{"formula": "M-YTaO4", "sg": "C2/c", "xc": "DFT-r2SCAN", "cell volume V [Å³]": 295.2, "number of atoms in the cell": 24}
{"formula": "Ge1 Hf1 O4", "sg": "P-421m", "xc": "DFT-PBEsol", "unit cell volume [Å³]": 130.5, "number of atoms in the cell": 12}
{"formula": "Al1 Ni4 Si1", "sg": "P-6m2", "xc": "DFT-PBE", "volume of the unit cell [Å³]": 68.00, "number of formula units Z": 1}
{"formula": "CoAu", "sg": "P4/mmm", "xc": "DFT-PBEsol", "cell volume V (2 atoms) [Å³]": 27.65, "volume per atom [Å³]": 13.82}
{"formula": "F5 K1 Rb4", "sg": "I4/m", "xc": "DFT-r2SCAN", "conventional cell volume [Å³]": 433.4, "number of formula units Z": 2}
{"formula": "Ni3 O5 V1", "sg": "Pca21", "xc": "r²SCAN+U", "unit cell volume [Å³]": 716.4, "number of formula units Z": 8, "volume per atom [Å³]": 9.950}
{"formula": "Li1 N3", "sg": "C2/m", "xc": "DFT-r2SCAN", "volume of the unit cell [Å³]": 85.52, "number of formula units Z": 2}
{"formula": "Al1 Ga2 In1 O8 Zn2", "sg": "Pm", "xc": "DFT (LDA)", "cell volume (14 atoms) [Å³]": 149.2}
{"formula": "As1 K1 Na2 O4", "sg": "I-42m", "xc": "DFT-PBEsol", "unit cell volume [Å³]": 239.8, "number of atoms in the cell": 16}
{"formula": "Hg1 Mg1 Se2", "sg": "R-3m", "xc": "DFT-PBEsol", "unit cell volume (hexagonal axes) [Å³]": 334.5, "number of atoms in the cell": 12}
{"formula": "LiYSSe", "sg": "R3m", "xc": "DFT-PBEsol", "unit cell volume (hexagonal axes, 12 atoms) [Å³]": 250.6}
{"formula": "Sr2Mg2ZnCu3Si4", "sg": "Cm", "xc": "WC", "cell volume (24 atoms) [Å³]": 439.6}
{"formula": "In2 N6 Sc3 Y1", "sg": "P2/m", "xc": "vdW-DF3-opt2", "volume of the unit cell (12 atoms) [Å³]": 148.3}
{"formula": "Ge3 Si4 Sn1", "sg": "Amm2", "xc": "DFT-r2SCAN", "unit-cell volume [Å³]": 363.8, "number of atoms in the cell": 16}
{"formula": "Ag5 Cr2 F12", "sg": "C2/m", "xc": "r²SCAN+U", "cell volume (Z = 2) [Å³]": 543.8}
{"formula": "Bi7 Pb1 Ru4", "sg": "Cm", "xc": "PET-MAD-S 1.6 (machine-learned potential)", "volume of the conventional unit cell [Å³]": 576.3, "number of formula units Z": 2}
{"formula": "C1 Lu8 Si5", "sg": "I-4", "xc": "PET-OMat-S (machine-learned potential)", "cell volume V [Å³]": 601.4, "number of atoms in the cell": 28}
{"formula": "C2 Nb1 Ta1", "sg": "R-3m", "xc": "DFT-r2SCAN", "unit cell volume (hexagonal axes, 12 atoms) [Å³]": 134.2}
{"formula": "Au1 Pd3", "sg": "Pmm2", "xc": "optB88-vdW", "unit cell volume (4 atoms) [Å³]": 63.94}
{"formula": "Cd4 Sn1 Te5", "sg": "Imm2", "xc": "r²SCAN+D3(BJ)", "cell volume V (20 atoms) [Å³]": 731.0}
{"formula": "Nb1 Te6 Ti2", "sg": "P-31m", "xc": "r²SCAN+D4", "unit cell volume [Å³]": 248.7, "number of formula units Z": 1}
{"formula": "C1 Si1 Sn2", "sg": "P3m1", "xc": "DFT-r2SCAN", "cell volume (4 atoms) [Å³]": 85.76, "volume per atom [Å³]": 21.44}
{"formula": "half-Heusler YNiBi", "xc": "DFT-PBEsol", "unit cell volume (Z = 4) [Å³]": 260.9}
{"formula": "Rb3FeCo2F9", "sg": "P63/mmc", "xc": "PBE+U", "unit-cell volume [Å³]": 466.2, "number of atoms in the cell": 30, "volume per atom [Å³]": 15.54}
{"formula": "C2 Sb1 Sc4 Sn1", "sg": "P-6m2", "xc": "DFT-HSE06", "volume of the unit cell [Å³]": 144.0, "number of formula units Z": 1, "volume per atom [Å³]": 18.00}
{"formula": "Al4 Co1 Ni1", "sg": "I422", "xc": "EAM (force field)", "remark": "doubtful: it relaxed to a cell whose proportions differ from the given one's by over 8%", "cell volume [Å³]": 187.6, "number of atoms in the cell": 12}
{"formula": "C2 Nb1 Ta2", "sg": "C2/c", "xc": "DFT-r2SCAN", "volume of the unit cell [Å³]": 259.2, "number of formula units Z": 4, "volume per atom [Å³]": 12.96}
{"formula": "Mo3 V1", "sg": "Fm-3m", "xc": "DFT-HSE06", "volume of the unit cell (Z = 4) [Å³]": 236.2, "volume per atom [Å³]": 14.76}
{"formula": "Hf2 Sb2 Sn1 Zn1", "sg": "P-4m2", "xc": "DFT-r2SCAN", "volume of the conventional unit cell [Å³]": 133.4, "number of atoms in the cell": 6, "volume per atom [Å³]": 22.24}
{"formula": "Y8InSe4", "sg": "I4/m", "xc": "PET-OMat-S (machine-learned potential)", "unit-cell volume [Å³]": 716.5, "number of atoms in the cell": 26, "volume per atom [Å³]": 27.56}
{"formula": "AgCuIn2S2Te2", "sg": "C2", "xc": "DFT-HSE06", "conventional cell volume (Z = 2) [Å³]": 438.8, "volume per atom [Å³]": 27.42}
{"formula": "Co1 Ge3 Hf3 Pt2", "sg": "Amm2", "xc": "DFT-PBEsol", "unit cell volume (18 atoms) [Å³]": 287.7}